compound  symmetry  system  experiment  theory  remark  result
LaAgSb2  No. 129  -  -  r2SCAN  -  ρ 7.57 g cm⁻³; cohesive energy of the solid 3.82 eV per atom; density of states at the Fermi level 0.167 per eV per atom
sodium hexafluorocobaltate(III)  No. 2  -  -  r²SCAN+U  -  mean atomic volume 12.7 A^3/atom
indium phosphide  -  -  Poisson's ratio = 0.37 (zincblende, single crystal, 300 K, stress and strain within (111) plane, derived from measured elastic constants, ultrasound velocity), microindentation hardness = 4.3 GPa (300 K), longitudinal speed of sound = 5.13 km/s (zincblende, 300 K), transverse speed of sound = 3.1 km/s, Debye temperature = 425 K (quoted as acoustic-phonon Debye temperature, approximate)  PBEsol  -  Poisson's ratio (Hill) 0.293; Vickers hardness (empirical model) 4.836 GPa; vL (polycrystal) 4.792 km s⁻¹; transverse wave speed cT in a polycrystalline solid 2.594 km s⁻¹; ΘD (elastic) 293.1 K
TiWC  No. 156  -  -  r2SCAN  doubtful  ρ(300 K) 76.9 μΩ cm
KSbI4  C2/m  -  -  a calculation of effective masses (r²SCAN on HSE06+D3's structure, without spin-orbit coupling)  -  abs(Ev↑ − Ev↓) 0.00 eV
KV2O5  No. 9  -  -  r2SCAN  -  maximum local magnetic moment 0.62 Bohr magnetons; net magnetization 0.00 T; energetic preference for ferromagnetism over the lowest-lying alternative ordering -2 meV per magnetic atom
U2Fe2Sn  No. 127  no spin  -  r2SCAN  -  compression modulus 164 GPa
CrTc2O8  C2/m  -  -  r²SCAN+rVV10  -  computed band gap Eg 0.00 eV